GaAlB2P4 (P3m1)
functional: DFT (PBEsol)
cell volume V: 125.7 Å³
number of atoms in the cell: 8

SbB5N6 (P3m1)
functional: DFT (PBE)
unit cell volume: 88.46 Å³
number of formula units Z: 1